First-principles data

Q: What does r²SCAN+rVV10 and r²SCAN give for defect chalcopyrite ZnIn2Se4?
A: The strongest infrared line is 201 cm-1, the strongest infrared line's intensity is 486 km/mol, the total infrared intensity is 1207 km/mol and the highest polar longitudinal frequency is 239 cm-1.

Q: What does DFT-r2SCAN give for rhombohedral CaEu2Ag2 in R-3, no. 148?
A: The largest atomic moment is 6.96 μB, the magnetisation is 1.15 T, the size of the spin polarisation at Fermi level is 43 % and the lead of parallel spins over the best other order is 4 meV per magnetic atom.

Q: What does r²SCAN+rVV10 with HSE06 band edges give for the Ge(110) [Fd-3m]/RbHoSe2(0001) [R-3m] heterointerface (remark: 4f levels left out)?
A: The valence offset (film less substrate) is 0.0386 eV and the conduction offset (film less substrate) is -1.85 eV.

Q: What does DFT-r2SCAN give for hexagonal Mg3Ni2IrIn3 in P-62m, no. 189?
A: The resistivity times mean free path along worst axis is 17.3 ×10⁻¹⁶ Ω m².

Task: estimate the DFT-r2SCAN result for the (10-11) surface plane of hexagonal HoGa2 in P6/mmm, no. 191 (top layer Ga, then Ho).
Answer: work function 4.16 eV

Task: estimate the DFT-r2SCAN result for Ti2SnC MAX phase in P63/mmc, no. 194.
Answer: phonon-limited resistivity at 300 K 14.0 μΩ cm

Task: estimate the DFT-r2SCAN result for tetragonal BaAgZnAs2 in I-4m2, no. 119.
Answer: shear modulus 18.5 GPa, Young's modulus 49.8 GPa, Poisson ratio 0.35, density 6.54 g/cm³, hydrostatic bulk modulus 52.8 GPa and universal anisotropy index 0.99

Task: estimate the DFT-r2SCAN result for monoclinic CaAu2Zn3 in C2/m, no. 12.
Answer: field gradient Vzz (Ca) 1.97 ×10²¹ V/m², field gradient's asymmetry (Ca) 0.46, quadrupole coupling size (Ca) 1.95 MHz and highest NQR line (Ca) 0.408 MHz

Task: estimate the r²SCAN with HSE06 band edges result for an Ir/Cd2SeTe(001) stack (remark: this method failed a lab check: a barrier's change between two contacts on one III–V crystal; this method failed a lab check: a barrier's change between two nitrides or other such compounds on Si or Ge).
Answer: electron barrier 0.102 eV and hole barrier 0.995 eV

Q: What does DFT-r2SCAN give for tetragonal CaCu2SiS4 in I-42m, no. 121?
A: The energy above hull is 42 meV/atom, the cohesive energy is 4.30 eV/atom and the density is 3.43 g/cm³.

Task: estimate the rVV10 result for trigonal ZrSeTe in P-3m1, no. 164.
Answer: density of states within about 0.2 eV of the Fermi level 0.221 states/eV per atom

Q: What does r²SCAN+rVV10 give for the (100) surface plane of tetragonal Zr3As in P42/n, no. 86?
A: The surface energy is 2.07 J/m2.

Q: What does DFT-r2SCAN give for trigonal RbLiSiF6 in P312, no. 149?
A: The energy above hull is 17 meV/atom, the cohesive energy is 4.75 eV/atom and the density is 2.97 g/cm³.

Q: What does DFT-r2SCAN give for MgAl2O4 in Imma?
A: The nearest neighbours (Al–O) is 1.78 Å and the nearest neighbours (Mg–O) is 2.01 Å.

Q: What does r²SCAN with HSE06 band edges give for a Bi self-interstitial in monoclinic Bi2O3 in P21/c, no. 14 (growth conditions most conducive to defect formation) (remark: further charges may be stable)?
A: The formation energy with Fermi level at valence band top (charge +5) is -3.50 eV, the formation energy with Fermi level at valence band top (charge +4) is -2.22 eV and the formation energy with Fermi level at valence band top (charge +3) is -2.41 eV.

Q: What does r²SCAN+rVV10 with HSE06 band edges give for CaFI/Bi2Se3 bilayer?
A: The electron barrier from the lower sheet into the upper is 3.63 eV.